crystal & space group & case & functional & remark & result \\
\hline
NaEuVO$_4$ & #63 & - & r²SCAN & has imaginary modes & most imaginary phonon frequency -26 cm-1 \\
(010) FePd$_3$Cd surface & #65 & - & r²SCAN & - & surface energy 1.11 J/m2 \\
Na2Li(NH2)3 & P42/m & - & r²SCAN & - & mean Bader basin volume (Na) 9.0 Å³; mean Bader basin volume (Li) 3.1 Å³; mean Bader basin volume (N) 19.5 Å³; mean Bader basin volume (H) 4.1 Å³ \\
non-crystalline hafnium-oxygen (33.3 at.% Hf and 66.7 at.% O) & - & Zr incorporated on the Hf site, mean of the sampled sites, ε$_F$ = ε$_{VBM}$, elemental reference states ω-Zr and hcp Hf & r²SCAN & the same calculation in HSE06 failed its lab check; a learned potential made the glass & formation energy (charge +1) -0.10 eV; formation energy (charge 0) 0.16 eV; formation energy (charge -1) 4.30 eV \\
PdCuAuIn & #216 & - & r²SCAN & - & formation energy -0.26 eV/atom \\
Mg2AlO2(BO3) & Pbam & - & r²SCAN & without LO-TO splitting & highest zone-center phonon frequency 1414 cm-1 \\
Ca$_2$AgSn$_2$ & #12 & - & r²SCAN & metallic, and in good metals electrons carry most of the heat & bulk over shear modulus 1.65; longitudinal sound speed 4.11 km/s; transverse sound speed 2.38 km/s; mean sound speed 2.64 km/s; Debye temperature 262 K; minimum lattice thermal conductivity 0.55 W/(m K) \\
Na2LiSb & F-43m & - & MACE-MPA-0+D3(BJ) (machine-learned potential) & - & shear modulus (Hill average) 21.23 GPa; Young's modulus (Hill average) 53.03 GPa; elastic constant C11 54.10 GPa; elastic constant C12 25.75 GPa; elastic constant C44 27.83 GPa; Poisson's ratio (Hill average) 0.249 \\